| Crystal | Space group | Case | Functional | Result |
|---|---|---|---|---|
| monoclinic PdLi2K2O4 | C2/m, No. 12 | - | r²SCAN | nearest neighbours (Li–O) 1.83 Å; nearest neighbours (Pd–O) 2.07 Å; nearest neighbours (K–O) 2.66 Å |
| Ba2Sc2P2O | I4/mmm | - | r²SCAN+rVV10 | site moments (Ba) 0.05 μB |
| TaPb2 | Fddd | - | r²SCAN | lattice constant a 5.861 Å; lattice constant b 9.989 Å; lattice constant c 19.87 Å; density 13.60 g/cm³; mean distance to the nearest neighbour 2.949 Å; shortest distance from Pb to its first shell of neighbours 2.948 Å |
| Cu2TlAlSe3S | P1 | - | SevenNet-l3i5 (machine-learned potential) | transverse speed of sound in a polycrystal 1.815 km/s; elastic Debye temperature 213.0 K |
| rhombohedral Sb8Te3 | R-3m, No. 166 | - | G0W0 from HSE06 with spin-orbit coupling | inversion energy by G0W0 (negative if inverted) -1.05 eV; margin of the class by G0W0 0.57 eV |
| rhombohedral CoNi3Nb2 | R-3m, No. 166 | at 7.5 GPa | r²SCAN-L | density of states within about 0.2 eV of the Fermi level 1.565 states/eV per atom |
| Sr4Ag2Ga | R-3m | - | r²SCAN | energy of formation -0.25 eV per atom |
| monoclinic AgCuSr3 | C2/m, No. 12 | - | r²SCAN | interband ε2 (0.5 eV) 79; interband ε2 (0.75 eV) 44; interband ε2 (1 eV) 25; interband ε2 (1.25 eV) 17; interband ε2 (1.5 eV) 12; interband ε2 (2 eV) 7.3 |